Within PBEsol, at the ground state's structure, Ba1 S4 Si1 Sr1 [P2_1/c] is found to have an estimated depth of Ce³⁺'s 5d level below the conduction band of 1.04 eV.

Within DFT (r2SCAN), BaSrGa4O8 [Imm2] (at 600 K) is found to have a frequency below which heat is carried (50%) of 46 cm-1 and a frequency below which heat is carried (90%) of 252 cm-1.

Within HSEsol, HfZr3Pd6Ag2 [I4mm] is found to have a volume of 17.0 Å³ per atom.

Hg3 Rb2 S8 Sn2 [P2_1/c] was studied in r²SCAN+rVV10, where its electron mass (at 15° from [101]) equals 0.39 m_e, its electron mass (along b) equals 0.44 m_e and its electron mass (along [10−1]) equals 0.46 m_e.

the interface between a-Ta0.9Be0.1O2.35 and GaN was studied in r²SCAN with hybrid band edges (remark: a learned potential made the glass), where its hole barrier equals 1.049 eV.

Au1 Cs2 H2 [Cmce] was studied in r²SCAN+rVV10, where its volume equals 37.7 Å³ per atom.

Ni1 Si2 Zr1(110) [Cmcm] (spin-restricted) was studied in DFT (r2SCAN), where its work function equals 3.73 eV.

Ir1 P4 Rh3 S4 [R3] was studied in MACE-MPA-0 (machine-learned potential), where its transverse speed of sound in a polycrystal equals 3.786 km/s and its elastic Debye temperature equals 499.6 K.